Calculated properties

| crystal | symmetry | functional | CIE L* | a* | b* (CIELAB color) | chroma in the CIE L*a*b* colour space |
|---|---|---|---|---|---|---|
| tetragonal GaNbTi₂ | P4/mmm | DFT (r2SCAN) | 79 | -2 | 0.00 | 2 |